DFT results

formula; symmetry; system; theory; remark; result
NbPdSi; Pnma; ε_[100] = -1%, uniaxial; WC; -; electronic density of states near the Fermi level (within about 0.4 eV) 0.579 states/eV per atom
Sr2PtLi; Cm; -; DFT (LDA); -; electronic density of states near the Fermi level (within about 0.4 eV) 0.574 states/eV per atom
CaNiSb2; P4/nmm; neutral Sb vacancy (4-fold site), 32-atom cell; HSE03; -; electronic density of states near the Fermi level (within about 0.4 eV) 0.431 states/eV per atom
V3Cr5; P4/mmm; neutral chromium vacancy defect (next to 9 Cr and 5 V), 32-atom supercell; HSE12s; -; electronic density of states near the Fermi level (within about 0.4 eV) 0.645 states/eV per atom
Ga2Al6P6BiSb; Cm; under 1 GPa; DFT-PBEsol; doubtful: the average over energy may be far from the value at the Fermi level itself, and can even change the other way; electronic density of states near the Fermi level (within about 0.4 eV) 0.123 states/eV per atom
TaAu4Ag; P4/mmm; -; DFT (r2SCAN); -; electronic density of states near the Fermi level (within about 0.4 eV) 0.412 states/eV per atom
MgV4AlC2; P-6m2; neutral aluminum-on-vanadium antisite (site 1 of 2), 32-atom supercell; DFT-PBEsol; -; electronic density of states near the Fermi level (within about 0.4 eV) 0.610 states/eV per atom
ScHfCo4; F-43m; neutral Hf vacancy, 24-atom cell; OFR2; -; "electronic density of states near the Fermi level (within about 0.4 eV) 1.097 states/eV per atom; spin polarization near EF -41.34 %; net spin magnetization integrated over the cell 14.42 Bohr magnetons; largest single-site spin moment (m_max) 1.296 Bohr magnetons"